DFT results

DFT (r2SCAN) gives Al3OsGd3Ge2 (space group P-62m, no. 189) a N(E_F) of 0.23 per eV per atom.
mBEEF gives Al3Pd2RhY2La (space group Amm2, no. 38) (using the LaY2RhPd2Sn3 cell parameters) an electronic density of states near the Fermi level (within about 0.2 eV) of 0.714 states/eV per atom.
DFT (r2SCAN) gives a neutral La_Mg center in Al2Pt4LaMg (space group R-3m, no. 166) (periodic cell with 32 atoms) an average outward movement of the atoms coordinating the defect site of 0.172 angstrom and a maximum change in position of a host atom of 0.196 angstrom.
DFT (r2SCAN) gives Cd5Bi2O8 (space group I4/mmm, no. 139) a shear elastic modulus of 54 GPa and an elastic modulus (E) of 142 GPa.